Calculated properties

[DFT (r2SCAN)] Ir₈W (space group I4/mmm): DOS at the Fermi level (SOC included) = 0.69 per eV per atom, SOC-corrected cohesive energy = 6.69 eV atom⁻¹
[DFT (r2SCAN)] Pt₅PdMg₂ (space group Pbam): DOS at the Fermi level (SOC included) = 1.01 per eV per atom
[DFT (r2SCAN)] CrMnPt14 (space group P4/mmm): DOS at the Fermi level (SOC included) = 1.16 per eV per atom, SOC-corrected cohesive energy = 5.13 eV atom⁻¹
[DFT (r2SCAN)] GaAu₇Ca₂ (space group P4̄m2): DOS at the Fermi level (SOC included) = 0.29 per eV per atom
[DFT (r2SCAN)] AuCu₄Y₅ (space group P4/mmm): DOS at the Fermi level (SOC included) = 0.53 per eV per atom
[DFT (r2SCAN)] GaIrNiTa (space group I4̄m2): DOS at the Fermi level (SOC included) = 0.11 per eV per atom
[DFT (r2SCAN)] LuSn2 (space group Cmcm): DOS at the Fermi level (SOC included) = 0.38 per eV per atom
[r2SCAN+rVV10] La₃SbN (space group P4/mbm): DOS at the Fermi level (SOC included) = 0.66 per eV per atom
[DFT (r2SCAN)] Ru₆VTa₅ (space group Immm): DOS at the Fermi level (SOC included) = 0.60 per eV per atom, SOC-corrected cohesive energy = 6.97 eV atom⁻¹
[DFT (r2SCAN)] Mg3HfRh4 (space group P4/mmm): DOS at the Fermi level (SOC included) = 0.36 per eV per atom, SOC-corrected cohesive energy = 4.76 eV atom⁻¹
[DFT (r2SCAN)] Pd3CuAu4 (space group C2/m): DOS at the Fermi level (SOC included) = 0.33 per eV per atom
[DFT (r2SCAN)] La2Mg4RhPt (space group Amm2): DOS at the Fermi level (SOC included) = 0.59 per eV per atom, SOC-corrected cohesive energy = 3.73 eV atom⁻¹
[r2SCAN+rVV10] AgY₄Te₂Se (space group P2/m): DOS at the Fermi level (SOC included) = 0.58 per eV per atom
[DFT (r2SCAN)] Au₅Ag₆Pt (space group C2/m): DOS at the Fermi level (SOC included) = 0.27 per eV per atom
[DFT (r2SCAN)] Ti3PtZn2 (space group P4mm): DOS at the Fermi level (SOC included) = 0.53 per eV per atom, SOC-corrected cohesive energy = 4.13 eV atom⁻¹
[DFT (r2SCAN)] AuRh₄Y₅ (space group P4/mmm): DOS at the Fermi level (SOC included) = 0.47 per eV per atom
[DFT (r2SCAN)] ZnPt₆Ba₂Ge (space group C2/m): DOS at the Fermi level (SOC included) = 0.25 per eV per atom
[DFT (r2SCAN)] TaLa₂S₆ (space group P2₁/c): DOS at the Fermi level (SOC included) = 0.47 per eV per atom, SOC-corrected cohesive energy = 5.40 eV atom⁻¹
[DFT (r2SCAN)] InAuCa (space group P6₃/mmc): DOS at the Fermi level (SOC included) = 0.41 per eV per atom
[DFT (r2SCAN)] Sc3PtSn3 (space group C2/m): DOS at the Fermi level (SOC included) = 0.54 per eV per atom
[DFT (r2SCAN)] CaAu8Zn2 (space group C2/m): DOS at the Fermi level (SOC included) = 0.22 per eV per atom
[DFT (r2SCAN)] In₅Pt₂Sc₄ (space group P2/m): DOS at the Fermi level (SOC included) = 0.50 per eV per atom
[r2SCAN+rVV10] Zn2SnSb3 (space group Cc): DOS at the Fermi level (SOC included) = 0.39 per eV per atom
[r2SCAN+rVV10] Y₄SbTe₃ (space group Pm3̄m): DOS at the Fermi level (SOC included) = 0.48 per eV per atom